Calculated properties

We ran DD-r²SCANH with spin-orbit coupling on tetragonal CuAlSn$_2$P$_4$ (space group I$\bar{4}$2m) and found that its difference between the lowest direct and fundamental band gaps (E$_{dir}$ − E$_g$) in DD-r2SCANH is 0.16 eV.